Formula, Space group, Functional, Result
LiInMn4Rh6, I4/mmm, PET-OMat-S (machine-learned potential), volume of the unit cell 342.6 Å³; number of formula units Z 2
orthorhombic At1 Fr3 O4, "Imm2, orthorhombic", r²SCAN+rVV10, unit cell volume (Z = 2) 426.2 Å³
monoclinic ordered MgLaLiSi1.5Ge0.5, "C2, monoclinic", PET-MAD-S 1.6 (machine-learned potential), unit cell volume 419.6 Å³; number of atoms in the cell 20
rhombohedral Al1 Pt1, "R-3m, rhombohedral", SevenNet-l3i5 (machine-learned potential), "conventional cell volume (hexagonal axes, Z = 3) 91.50 Å³; volume per atom 15.25 Å³"
rhombohedral Ge1 O3 Ti1, "R-3, rhombohedral", rev-vdW-DF2, cell volume V (hexagonal axes) 426.3 Å³; number of atoms in the cell 30; volume per atom 14.21 Å³
tetragonal Cu1 Gd2 S4, "I4/mmm, tetragonal", MACE-MPA-0 (machine-learned potential), volume of the conventional unit cell (14 atoms) 287.0 Å³; volume per atom 20.50 Å³
LiTi2O4 spinel, -, GFN1-xTB (tight binding), conventional cell volume 449.8 Å³; number of atoms in the cell 56; volume per atom 8.033 Å³
orthorhombic O6 Sr2 Ti1 Zr1, "Pmm2, orthorhombic", vdW-DF-C09, unit-cell volume 130.9 Å³; number of formula units Z 1
A15 Mo3Al, "Pm-3n, cubic", "PET-OMATPES (a learned potential that was trained on r²SCAN), at its own relaxed structure and not DFT's", unit-cell volume (8 atoms) 121.4 Å³; volume per atom 15.17 Å³
tetragonal Ga1 Ni4 Sb1 Sn2, "I4/mmm, tetragonal", SOGGA11, cell volume 292.4 Å³; number of formula units Z 2
AcTaO4, Pnma, r²SCAN, unit cell volume (Z = 4) 342.7 Å³
Cs2LiRhF6, Fm-3m, MS2, unit cell volume (40 atoms) 637.7 Å³
rhombohedral Hg5 Mg1 Te7 Zn1, "R3m, rhombohedral", PBEsol, "cell volume (hexagonal axes, Z = 3) 1402 Å³"
orthorhombic Ni1 Ru5 Y6, "Cmmm, orthorhombic", r²SCAN, volume of the unit cell 467.3 Å³; number of formula units Z 2
Y3Rh, Pnma, r²SCAN, unit cell volume 436.3 Å³; number of atoms in the cell 16
trigonal Cd1 O6 Se1 Sn1, "P312, trigonal", B1WC, unit cell volume (9 atoms) 107.6 Å³